Compound & Space group & Method & Result \\
\hline
LuV2Zn4 & I4/mmm & DFT-r2SCAN & cell volume (Z = 2) 216.9 Å³ \\
tetragonal ordered BaSe$_{0.8}$Te$_{0.2}$ & I4/m & DFT-r2SCAN & cell volume 763.7 Å³; number of atoms in the cell 20 \\
rock-salt boron nitride & - & rVV10 & cell volume 43.92 Å³; number of formula units Z 4; volume per atom 5.490 Å³ \\
rock-salt scandium monosulfide & Fm-3m & DFT-r2SCAN & cell volume (Z = 4) 141.3 Å³; volume per atom 17.66 Å³ \\